| compound | space group | theory | result |
|---|---|---|---|
| cubic elpasolite YNaCs2F6 | - | r²SCAN | C11 65.3 GPa; C12 24.6 GPa; C44 21.2 GPa |
| Cr4LaSe8 | #166 | r²SCAN | C11 97.8 GPa; C12 39.6 GPa; C13 28.5 GPa; C33 61.9 GPa; C44 22.3 GPa; C14 -10.0 GPa |